Calculations on BiTaSe₂ (space group P6̄m2) with r²SCAN+rVV10 yield a unit-cell volume of 95.64 Å³ and a number of formula units Z of 1.